{"formula": "rhombohedral FeInO3", "sg": "R3m", "xc": "r²SCAN", "magnetic polarization (J = μ_0M) from r2SCAN [T]": 0.00}